Sr₂PtI₂ (P3̄m1) was studied in rev-vdW-DF2, where its unit-cell volume equals 187.1 Å³, its number of atoms in the cell equals 5 and its volume per atom equals 37.42 Å³.
Within rev-vdW-DF2, ordered In₀.₆₂₅Ga₀.₃₇₅S (P3m1) is found to have a unit-cell volume (16 atoms) of 397.1 Å³.
Y₃PdZn₃Si₂ (P6̄2m) was studied in DFT-PBEsol, where its unit-cell volume (9 atoms) equals 167.2 Å³.
MgCdSe₂ (P4̄m2) was studied in PET-OMAD-S+D3(BJ) (machine-learned potential), where its unit-cell volume equals 105.0 Å³ and its number of formula units Z equals 1.